DFT results

r²SCAN predicts that the (100) surface of Rb2VCl3F in Immm (6.3 Å film) (remark: not the ground state) has a surface ionization potential (IP) of 2.7 eV.